Calculations on MnBrF (#11) with r2SCAN+U+rVV10 yield a maximum spin moment within an atomic sphere of 4.20 μB. Calculations on Rb₂MgH₄ (#62) with r²SCAN yield a hole Fröhlich coupling constant of 7.85 and a mean longitudinal optical phonon energy of 54 meV.